| Formula | Symmetry | Case | Theory | Remark | Result |
|---|---|---|---|---|---|
| calcium manganese nickel germanide Ca2MnNi4Ge3 | P-4m2 | - | r2SCAN | - | plasma frequency 3.12 eV; Fermi-surface rms average of vF 3.51 ×10⁵ m/s; ρ·λ 18.4 ×10⁻¹⁶ Ω m²; plasma frequency along the direction where it is lowest 1.52 eV; Drude plasma energy (maximum over directions) 3.67 eV; resistivity–mean free path product along the best axis 13.4 ×10⁻¹⁶ Ω m² |
| yttrium aluminum silicide Y4Al3Si | Imm2 | - | r2SCAN | - | ΔEf -0.60 eV atom⁻¹ |
| intermetallic Ca3ScIn12 | P4/mmm | - | r2SCAN | - | average QTAIM charge of Ca 1.29 e; average QTAIM charge of Sc 1.38 e; average QTAIM charge of In -0.44 e |
| intermetallic MgSc3Ru2 | P4/mmm | (110) facet, thickness t = 4.5 Å | HSE06 | - | calculated energy band gap 0.00 eV |
| film of Ti5Si4(101) [P41212] on TiSi(001) [Pnma] | - | - | r2SCAN+rVV10 | - | interface separation energy 3.32 J/m2; shortest interatomic distance across the interface 2.26 angstrom; contact potential difference Φ(Ti5Si4) − Φ(TiSi) 0.489 eV |
| open-framework silicon (Si24) | - | sheared by +2.25% between the [010] and [100] axes | PBEsol | - | energy difference ΔE with respect to the unstrained lattice 1.592 meV atom⁻¹; shear stress τ 1.048 GPa |
| Ga2Te2Se | Cc | (20-1) facet, Ga-terminated, with Se beneath and, on the other side, Te-terminated, with Ga beneath | r2SCAN+rVV10 | - | mean E_surf 0.51 J/m2; average tensile surface stress (τ11 + τ22)/2 0.2 N/m |
| As2Ga2S3Te3 | R3m | - | r2SCAN+rVV10 | - | a-axis lattice constant 3.780 angstrom; c-axis length 56.55 angstrom; volumetric mass density 5.470 g/cm³; average nearest-neighbor distance 2.646 angstrom; shortest S–neighbor distance in the first coordination shell 2.444 angstrom; largest S–ligand distance in the first coordination shell 2.781 angstrom |
| Ga2Na2Te3S | C2 | - | r2SCAN+rVV10 | - | calculated minimum direct energy gap 2.24 eV; calculated SOC-corrected band gap 2.12 eV |
| intermetallic Fe3Ni12Cu | P4/mmm | - | r2SCAN+SOC | - | spin-only saturation magnetization μ₀M_s 1.17 T |
| Sr2LiAgIn4Pb2 | Amm2 | - | r2SCAN+SOC | - | electronic density of states near the Fermi level (within about 0.2 eV) 0.179 states/eV per atom |
| intermetallic MgPdBi | F-43m | - | PBEsol+SOC | - | ρ(300 K) 13.0 uOhm cm |
| silver palladium vanadium sulfide AgPdV2S4 | P-3m1 | - | r2SCAN | metallic, and in good metals electrons carry most of the heat | bulk modulus divided by modulus of rigidity 1.90; longitudinal sound velocity 4.96 km/s; S-wave velocity VS 2.76 km/s; average sound velocity 3.07 km/s; θD 358 K; minimum phonon thermal conductivity 0.89 W/m-K |
| TaO2 | I41/a | at 600 K | r2SCAN | - | a-axis κph within one 100 nm crystallite 3.1 W/m-K; b-axis lattice thermal conductivity of a single 100 nm grain 3.1 W/m-K; grain-interior phonon thermal conductivity parallel to c at 100 nm grain size 4.4 W/m-K |
| intermetallic RhIrPt2 | R3m | - | r2SCAN | - | PDOS(EF) of rhodium 4d orbitals per eV per atom of Rh 1.67; PDOS(EF) of iridium 5d orbitals per eV per atom of Ir 1.33; PDOS(EF) of platinum 5d orbitals per eV per atom of Pt 1.25 |
| MgC2 (magnesium acetylide) | P42/mnm | Cd_Mg, 1/16 substitution | rVV10 | doubtful: it includes the strain energy of another functional's geometry | substitution energy E_sub 2.18 eV |